Computed values

Na2LiAl13Te20 (P1); r²SCAN; volume of the unit cell (Z = 1) 1167 Å³
ordered Zr0.5Ti0.5SnSe (P4mm, #99); MACE-MPA-0 (machine-learned potential); unit cell volume 130.1 Å³; number of atoms in the cell 6
Ta5Mo2 (I4/mmm); GGA-PBEsol; volume of the conventional unit cell (Z = 2) 236.2 Å³
lithium platinum germanide (LiPt2Ge) (Fm-3m, #225); SevenNet-l3i5 (machine-learned potential); conventional cell volume 226.8 Å³; number of atoms in the cell 16; volume per atom 14.17 Å³
ordered MgHfSb0.5As0.5 (Cmcm, #63); GGA-PBEsol; cell volume V 506.9 Å³; number of atoms in the cell 24
Hf2GeWN6 (R3, #146); r²SCAN; cell volume (hexagonal axes, Z = 3) 369.6 Å³; volume per atom 12.32 Å³
antiperovskite PbCa3O (Pm-3m, #221); GGA-PBEsol; unit-cell volume (5 atoms) 110.5 Å³
intermetallic Co2RhAl3 (P-3m1, #164); PET-OMAD-S (machine-learned potential); unit cell volume (Z = 1) 71.54 Å³; volume per atom 11.92 Å³
calcium magnesium titanium oxide (CaMgTi2O6) (P4_2mc, #105); r²SCAN; conventional cell volume 421.6 Å³; number of atoms in the cell 40; volume per atom 10.54 Å³
copper lead telluride (Cu2PbTe3) (Imm2, #44); GGA-PBEsol; volume of the conventional unit cell (Z = 2) 347.0 Å³
intermetallic CaNb2Pt2 (I4/mmm, #139); HSEsol; volume of the unit cell 201.2 Å³; number of atoms in the cell 10
GeC (R-3m); PET-MAD-S 1.6 (machine-learned potential); unit-cell volume (hexagonal axes) 146.6 Å³; number of atoms in the cell 12; volume per atom 12.22 Å³